r²SCAN+rVV10 gives Ba3Bi2Na3Sb (space group P-62m) a unit cell volume of 324.0 Å³ and a number of atoms in the cell of 9.
r2SCAN predicts that Co4CuPt (space group P-6) has a unit cell volume (6 atoms) of 70.50 Å³ and a volume per atom of 11.75 Å³.
PBE gives GeRb2S3 (space group C2/m) a volume of the unit cell of 779.5 Å³, a number of formula units Z of 4 and a volume per atom of 32.48 Å³.
HSE12s predicts that Ba2Cu2O3S (space group Fmmm) has a volume of the unit cell (32 atoms) of 559.6 Å³.
SevenNet-l3i5+D3(BJ) (machine-learned potential) gives Cl2FHSr2 (space group P-4m2) a volume of the conventional unit cell of 118.1 Å³ and a number of atoms in the cell of 6.
r²SCAN+rVV10 gives Au3CsSn (space group Pm-3m) a unit-cell volume of 148.7 Å³, a number of atoms in the cell of 5 and a volume per atom of 29.74 Å³.
r2SCAN predicts that AgF4Mg (space group P21/c) has a conventional cell volume of 145.2 Å³ and a number of formula units Z of 2.
PBEsol gives InO3Ti (space group R3c) a unit cell volume (hexagonal axes) of 338.9 Å³ and a number of formula units Z of 6.
r2SCAN gives Cs3RbPd2Se4 (space group C2) a cell volume V of 639.5 Å³ and a number of formula units Z of 2.
SevenNet-0 (machine-learned potential) gives BrInO3Sn (space group Pmmm) a cell volume (6 atoms) of 99.40 Å³ and a volume per atom of 16.57 Å³.
PBEsol predicts that N2TiZr (space group P-3m1) has a unit cell volume of 84.52 Å³, a number of formula units Z of 2 and a volume per atom of 10.57 Å³.
SCAN gives AlCLaO (space group P63mc) a cell volume (8 atoms) of 122.5 Å³.
r2SCAN gives HgHF (space group F-43m) a unit-cell volume of 161.1 Å³ and a number of atoms in the cell of 12.
PET-OMAD-S (machine-learned potential) predicts that CdTe has a unit cell volume (Z = 4) of 274.1 Å³ and a volume per atom of 34.27 Å³.
r²SCAN+U predicts that Cr3Li2NbO8 (space group P63mc) has a volume of the unit cell (28 atoms) of 282.5 Å³ and a volume per atom of 10.09 Å³.
PET-OMAD-S+D3(BJ) (machine-learned potential) gives C24H28N2O4 (space group C2/c) a cell volume V of 2019 Å³ and a number of formula units Z of 4.